When BeAl7 in Fm-3m is calculated with r2SCAN meta-GGA, the enthalpy of formation is 0.09 eV/atom.